| Compound | Space group | Functional | Remark | Result |
|---|---|---|---|---|
| HfNiCu | Cmmm, no. 65 | r²SCAN | - | unit cell volume (12 atoms) 172.1 Å³ |
| AgZr | P3̄m1, no. 164 | HSE06 | doubtful: it relaxed to a cell whose proportions differ from the given one's by over 8% | unit cell volume (4 atoms) 84.17 Å³; volume per atom 21.04 Å³ |
| CaMg11Ag | C2/m | r²SCAN | - | unit cell volume (Z = 2) 606.6 Å³; volume per atom 23.33 Å³ |
| La₂Au₂CuPt₃ | Cm, no. 8 | PET-OMat-S (machine-learned potential) | - | volume of the conventional unit cell 332.7 Å³; number of formula units Z 2 |
| CdSe | R3m | Stillinger-Weber (force field) | - | cell volume V (hexagonal axes, 30 atoms) 830.4 Å³; volume per atom 27.68 Å³ |
| Ca₃Al₃N₅ | P1̄, no. 2 | r²SCAN+rVV10 | - | unit cell volume (22 atoms) 288.2 Å³ |
| Fe2TeO6 | P21 | r²SCAN+U+rVV10 | - | volume of the conventional unit cell (Z = 2) 192.1 Å³ |
| Bi2BrCl5 | P1 | PBE | - | unit cell volume 313.4 Å³; number of atoms in the cell 8 |
| zinc aluminum selenide | Fd3̄m, no. 227 | r²SCAN | - | conventional cell volume 1188 Å³; number of formula units Z 8 |
| Zr₆MnAg | I4/mmm, no. 139 | r²SCAN | - | cell volume V (16 atoms) 339.7 Å³; volume per atom 21.23 Å³ |
| Pb₂Zn₂S₃Se | P3m1, no. 156 | PBEsol | - | unit cell volume (8 atoms) 210.3 Å³; volume per atom 26.28 Å³ |
| LiAu₄Sn | F4̄3m, no. 216 | PET-OMat-S (machine-learned potential) | - | volume of the unit cell (Z = 4) 486.3 Å³ |